1. Y2CaS4 in Pnma, orthorhombic, Cl_S, Wyckoff position 4c at (0.03, 0.25, 0.88), growth conditions giving the defect its lowest formation energy: r2SCAN with HSE06 band edges (remark: further charges may be stable) defect formation energy at mid-gap -0.76 eV
2. Rh2As in Fm-3m, cubic, (3 3 1) surface: r2SCAN WF 4.68 eV
3. bixbyite In2O3 in Ia-3, Ge on In's site next to N on O's site: PBE0 transition level (3+/0) above E_v 1.96 eV
4. CuYSi3 in P2/m, monoclinic: r2SCAN average interband contribution to Im(ε) in the 800–2500 nm range 37